SrCaSn2O6 (#31) by r²SCAN => maximum e33 over all directions 0.29 C/m², maximum longitudinal piezoelectric strain constant 1.6 pC/N, maximum shear piezoelectric coefficient d 3.1 pC/N, magnitude of the piezoelectric charge constant under hydrostatic pressure 0.4 pC/N, piezoelectric voltage constant g33 maximized over crystal orientation 12.4 mV m/N, (k_t²)_max 0.2 %
AlAsS4 (#23) by r2SCAN+rVV10 and r2SCAN => maximum e33 over all directions 0.05 C/m², magnitude of the piezoelectric charge constant under hydrostatic pressure 0.0 pC/N, (k_t²)_max 0.3 %, max. e31,f (clamped film) 0.18 C/m², maximum harvesting FOM (e31,f)²/(ε_0ε_r) 0.84 GPa
BaSrMgP2 (#36) by r2SCAN+rVV10 and r2SCAN => maximum e33 over all directions 0.57 C/m², maximum longitudinal piezoelectric strain constant 15.9 pC/N, maximum shear piezoelectric coefficient d 23.6 pC/N, magnitude of the piezoelectric charge constant under hydrostatic pressure 4.4 pC/N, piezoelectric voltage constant g33 maximized over crystal orientation 111 mV m/N, (k_t²)_max 4.1 %
CoAsS (Pca21) by r²SCAN => maximum e33 over all directions 0.12 C/m², maximum longitudinal piezoelectric strain constant 0.5 pC/N, maximum shear piezoelectric coefficient d 1.1 pC/N, magnitude of the piezoelectric charge constant under hydrostatic pressure 0.2 pC/N, piezoelectric voltage constant g33 maximized over crystal orientation 2.5 mV m/N, (k_t²)_max 0.0 %
MgCd2Se2S (#36) by r2SCAN+rVV10 and r2SCAN => maximum e33 over all directions 0.41 C/m², maximum longitudinal piezoelectric strain constant 9.1 pC/N, maximum shear piezoelectric coefficient d 14.0 pC/N, magnitude of the piezoelectric charge constant under hydrostatic pressure 0.1 pC/N, piezoelectric voltage constant g33 maximized over crystal orientation 110 mV m/N, (k_t²)_max 2.5 %
Te2SO7 (#31) by r2SCAN+rVV10 and r2SCAN => maximum e33 over all directions 1.36 C/m², maximum longitudinal piezoelectric strain constant 36.2 pC/N, maximum shear piezoelectric coefficient d 37.5 pC/N, magnitude of the piezoelectric charge constant under hydrostatic pressure 32.1 pC/N, piezoelectric voltage constant g33 maximized over crystal orientation 211 mV m/N, (k_t²)_max 26.9 %
stillwellite-type BaBAsO5 by r²SCAN => maximum e33 over all directions 0.15 C/m², maximum longitudinal piezoelectric strain constant 1.8 pC/N, maximum shear piezoelectric coefficient d 4.3 pC/N, magnitude of the piezoelectric charge constant under hydrostatic pressure 0.0 pC/N, piezoelectric voltage constant g33 maximized over crystal orientation 23.5 mV m/N, (k_t²)_max 0.2 %
Dy3TaO7 (C2221) by r²SCAN => maximum e33 over all directions 0.14 C/m², maximum longitudinal piezoelectric strain constant 0.8 pC/N, maximum shear piezoelectric coefficient d 3.4 pC/N, magnitude of the piezoelectric charge constant under hydrostatic pressure 0.0 pC/N, piezoelectric voltage constant g33 maximized over crystal orientation 4.2 mV m/N, (k_t²)_max 0.0 %
BaCo(CO3)F2 (P63) by r2SCAN+U and HSE06 => maximum e33 over all directions 0.30 C/m², maximum longitudinal piezoelectric strain constant 3.8 pC/N, maximum shear piezoelectric coefficient d 3.0 pC/N, magnitude of the piezoelectric charge constant under hydrostatic pressure 3.6 pC/N, piezoelectric voltage constant g33 maximized over crystal orientation 58.6 mV m/N, (k_t²)_max 1.8 %
Zn3Ga2Se6 (#146) by r²SCAN => maximum e33 over all directions 0.11 C/m², maximum longitudinal piezoelectric strain constant 1.6 pC/N, maximum shear piezoelectric coefficient d 2.6 pC/N, magnitude of the piezoelectric charge constant under hydrostatic pressure 1.9 pC/N, piezoelectric voltage constant g33 maximized over crystal orientation 18.7 mV m/N, (k_t²)_max 0.2 %
BaGeO3 (P212121) by r²SCAN => maximum e33 over all directions 0.08 C/m², maximum longitudinal piezoelectric strain constant 1.1 pC/N, maximum shear piezoelectric coefficient d 4.1 pC/N, magnitude of the piezoelectric charge constant under hydrostatic pressure 0.0 pC/N, piezoelectric voltage constant g33 maximized over crystal orientation 10.9 mV m/N, (k_t²)_max 0.1 %
SrMg2BiSb (P3m1) by r2SCAN+rVV10 and r2SCAN => maximum e33 over all directions 0.01 C/m², maximum longitudinal piezoelectric strain constant 0.2 pC/N, maximum shear piezoelectric coefficient d 0.3 pC/N, magnitude of the piezoelectric charge constant under hydrostatic pressure 0.0 pC/N, piezoelectric voltage constant g33 maximized over crystal orientation 1.5 mV m/N, (k_t²)_max 0.0 %
β-lithium beryllium silicate by r²SCAN => maximum e33 over all directions 0.75 C/m², maximum longitudinal piezoelectric strain constant 4.3 pC/N, maximum shear piezoelectric coefficient d 6.5 pC/N, magnitude of the piezoelectric charge constant under hydrostatic pressure 0.1 pC/N, piezoelectric voltage constant g33 maximized over crystal orientation 67.1 mV m/N, (k_t²)_max 4.0 %
ordered SnSe0.5S1.5 (#6) by r2SCAN+rVV10 and r2SCAN => maximum e33 over all directions 0.08 C/m², maximum longitudinal piezoelectric strain constant 2.1 pC/N, maximum shear piezoelectric coefficient d 3.9 pC/N, magnitude of the piezoelectric charge constant under hydrostatic pressure 1.3 pC/N, piezoelectric voltage constant g33 maximized over crystal orientation 28.6 mV m/N, (k_t²)_max 0.1 %
Li4(BH4)(NH2)3 (#199) by r²SCAN => maximum e33 over all directions 0.04 C/m², maximum longitudinal piezoelectric strain constant 1.4 pC/N, magnitude of the piezoelectric charge constant under hydrostatic pressure 0.0 pC/N, (k_t²)_max 0.1 %, maximum squared thickness-shear coupling factor 0.2 %, max. e31,f (clamped film) 0.04 C/m²
KSr(BH4)3 (#33) by r²SCAN => maximum e33 over all directions 0.10 C/m², (k_t²)_max 0.6 %, maximum squared thickness-shear coupling factor 0.5 %, max. e31,f (clamped film) 0.05 C/m², maximum harvesting FOM (e31,f)²/(ε_0ε_r) 0.05 GPa